Computed values

At the DFT-HSE06 level, interstitial Sn (Sn_i) diffusion in θ-Al2O3 [C2/m, #12] (+4 charge state) (remark: r2SCAN's barrier changed by +0.51 eV from the smaller supercell to the larger, so it may not be converged in the cell's size; In r2SCAN a form with the displaced host atom further from the guest, or the host further rearranged, lies up to 0.4 eV below the lowest compact form; The r2SCAN search in 100 sites also met a path whose top is at only about 1.6 eV) shows a migration barrier height along [0 0 1] of 2.28 eV.